Q: What does r²SCAN+rVV10 give for Rb3LuCl6 in R-3?
A: The distance to the next valence band is 0.00 eV.

Task: estimate the r²SCAN result for Rb2Bi2(SeO3)3F2 in Cm.
Answer: distance to the next valence band 0.31 eV

Task: estimate the r²SCAN result for YVO4 in Cmcm.
Answer: distance to the next valence band 0.00 eV

Task: estimate the r²SCAN result for Sr2ZrF8 in I-42m.
Answer: distance to the next valence band 0.00 eV

Task: estimate the r²SCAN result for CaAlTaO5 in P21/c.
Answer: distance to the next valence band 0.00 eV

Task: estimate the r²SCAN+rVV10 result for CaSe in R3m.
Answer: distance to the next valence band 0.00 eV

Q: What does r²SCAN+rVV10 give for Ba2OS in Cmc21?
A: The distance to the next valence band is 0.02 eV.

Task: estimate the r²SCAN+rVV10 result for Y4Te3Se2S2 in C2/m.
Answer: distance to the next valence band 0.03 eV

Q: What does r²SCAN give for La3Ga5SnO14 in P321?
A: The distance to the next valence band is 0.00 eV.

Q: What does r²SCAN+rVV10 give for Fr2Pt3Te4 in Fmmm?
A: The distance to the next valence band is 0.29 eV.

Task: estimate the r²SCAN+rVV10 result for K2CuNbS4 in Fddd.
Answer: distance to the next valence band 0.00 eV

Task: estimate the r²SCAN result for Li8TaNb7O24 in R3.
Answer: distance to the next valence band 0.00 eV

Task: estimate the r²SCAN result for NaLiTeS3 in P21/m.
Answer: distance to the next valence band 0.16 eV

Task: estimate the r²SCAN+rVV10 result for C10H6CaN4O4 in I41/amd.
Answer: distance to the next valence band 0.00 eV

Task: estimate the r²SCAN+rVV10 result for Cs6SF4 in Cmcm.
Answer: distance to the next valence band 0.00 eV

Q: What does r²SCAN+rVV10 give for C13H13N3OS in P21?
A: The distance to the next valence band is 0.00 eV.

Task: estimate the r²SCAN+rVV10 result for NaAgHgBr4 in Imma.
Answer: distance to the next valence band 0.00 eV

Q: What does r²SCAN+rVV10 give for Ga5As3Se3 in Pmm2?
A: The distance to the next valence band is 0.37 eV.

Task: estimate the r²SCAN+rVV10 result for Cs3Ag2I2Br3 in I4/mmm.
Answer: distance to the next valence band 0.00 eV

Q: What does r²SCAN give for LiGeSbSe3 in P3m1?
A: The distance to the next valence band is 0.72 eV.

Q: What does r²SCAN give for Cs2Na2ThO4 in C2/m?
A: The distance to the next valence band is 0.20 eV.

Q: What does r²SCAN+rVV10 give for C24H35I2NO5 in P1?
A: The distance to the next valence band is 0.02 eV.

Task: estimate the r²SCAN result for Ba3Bi2O8 in R-3m.
Answer: distance to the next valence band 0.03 eV

Q: What does r²SCAN+rVV10 give for C20H18N2O2S2 in P-1?
A: The distance to the next valence band is 0.03 eV.

Task: estimate the r²SCAN+rVV10 result for C14H12CdN8S2 in C2/c.
Answer: distance to the next valence band 0.00 eV

Q: What does r²SCAN+rVV10 give for AlBr3 in P21/c?
A: The distance to the next valence band is 0.00 eV.

Q: What does r²SCAN give for Ag2BAsS4 in Pmn21?
A: The distance to the next valence band is 0.00 eV.

Q: What does r²SCAN+rVV10 give for Rb2Ag2ZrSe4 in C222?
A: The distance to the next valence band is 0.22 eV.

Task: estimate the r²SCAN result for YAg(SO4)2 in R-3.
Answer: distance to the next valence band 0.00 eV

Q: What does r²SCAN+rVV10 give for C10H22Cl6Ga2Se2 in P-1?
A: The distance to the next valence band is 0.01 eV.

Task: estimate the r²SCAN+rVV10 result for In2SeS in P3m1.
Answer: distance to the next valence band 2.83 eV

Q: What does r²SCAN+rVV10 give for In4SnS7 in Pc?
A: The distance to the next valence band is 0.00 eV.